Simulation summary

ZrNiSb (Pnma)
functional: linear response in r2SCAN
EPC constant λ calculated with r2SCAN: 0.29

TiNb4In (Cmmm)
functional: linear response in r2SCAN
EPC constant λ calculated with r2SCAN: 0.74